First-principles data

With r2SCAN, we obtain for Ge<sub>3</sub>Lu<sub>5</sub> (P6<sub>3</sub>/mcm) a cell volume V of 364.2 Å³ and a number of formula units Z of 2.
Calculations on Bi₂SSeTe (Pm, No. 6) with r2SCAN+D3(BJ) yield a cell volume V of 301.2 Å³, a number of atoms in the cell of 10 and a volume per atom of 30.12 Å³.